Computed values

ZrFe4Al8 [C2/m]
functional: HISS
electronic DOS in a window of about ±0.4 eV centered on the Fermi energy: 0.294 states/eV per atom
spin polarization near the Fermi level: -22.46 %
largest local spin magnetic moment μ_spin: 2.600 μ_B

tetragonal Ti2Pd2AlSb [I-42d, No. 122]
functional: DFT (r2SCAN)
energy above the convex hull: 59 meV atom⁻¹
atomization energy per atom: 4.61 eV/atom
mass per unit volume: 6.78 g/cm^3
heat of formation with spin-orbit effects included: -0.657 eV/atom

hexagonal HfFe3B2 [P6/mmm, No. 191]
functional: DFT (r2SCAN)
absolute value of the spin moment μS at the Hf site (SOC included): 0.25 μ_B
absolute value of the spin moment μS at the Fe site (SOC included): 1.68 μ_B
spin contribution to the total magnetic moment with SOC: 4.37 μB per formula unit

amorphous Hf93La7 oxide
functional: r²SCAN+rVV10
remark: a learned potential made the glass
specific heat capacity in the harmonic approximation at 100 K: 0.118 kJ/(kg K)
specific heat capacity in the harmonic approximation at 150 K: 0.173 kJ/(kg K)
specific heat capacity in the harmonic approximation at 200 K: 0.216 kJ/(kg K)
specific heat capacity in the harmonic approximation at 250 K: 0.249 kJ/(kg K)
specific heat capacity in the harmonic approximation at room temperature: 0.273 kJ/(kg K)
specific heat capacity in the harmonic approximation at 400 K: 0.303 kJ/(kg K)

orthorhombic Y3Ru2Ge2 [Pbcm, No. 57]
functional: DFT (r2SCAN)
average Bader volume of Y: 16.2 Å3
average Bader volume of Ru: 24.1 Å3
average Bader volume of Ge: 23.9 Å3

beta-InSe [P63/mmc, No. 194], Va_{In}
functional: r²SCAN+rVV10 with HSE06 band edges
transition level ε(-/0) measured from the VBM: 0.04 eV
transition level ε(-/0) measured down from the CBM: 1.16 eV

BaAs2Bi [C2/m]
functional: DFT-LDA
atomic volume: 29 A^3/atom

trigonal BaPtTaO6 [P312, No. 149]
functional: DFT (r2SCAN)
total magnetic moment per atom: 0.1 μB per atom